First-principles data

Task: estimate the r2SCAN result for Ni2PdPt (Cmmm).
Answer: electric field gradient Vzz at Ni 1.96 ×10²¹ V/m², ηQ(Ni) 0.01, Ni quadrupolar coupling magnitude 7.70 MHz, highest nuclear quadrupole resonance frequency of nickel 3.85 MHz and ηQ(Pd) 0.88

Task: estimate the r²SCAN+rVV10 result for Sr3B2Se6 (C2/c) (at 300 K).
Answer: third-order force as a percentage of the second-order force for classical thermal displacements 18, 4ph percentage of the scattering rate of heat-carrying modes 7 and percentage of lattice thermal conductivity from wave-like tunnelling 15

Q: What does r2SCAN give for Ba2Sr3CaMg2Si4O16 (P3m1)?
A: The energy separation between the two highest valence bands is 0.03 eV.

Task: estimate the r2SCAN result for Dy2CuGe4O12 (P-1).
Answer: total moment (4f moments not included) 1 μB per formula unit and magnetization excluding 4f moments 0.047 T